Simulation summary

CaTi2S4 in C2/m, #12 by r2SCAN meta-GGA → average spin moment per Ti atom including induced moments 1 μB
C8H12MnN2O4S in Pmc21, #26 by r2SCAN+rVV10 → average spin moment per Mn atom including induced moments 5 μB
NbVNiRh in Pmmm by r2SCAN meta-GGA (remark: The state that began with all its spins parallel has lost its moments, and lies 23 meV per spin above this order in r2SCAN, which is far less than parallel spins do in the model. So its spins don't follow the model, and none of these values can be relied on) → average spin moment per V atom including induced moments 1.08 μB